formula  functional  volume of the conventional unit cell (20 atoms) [Å³]
beta-GaInO3  DFT-PBE  257.5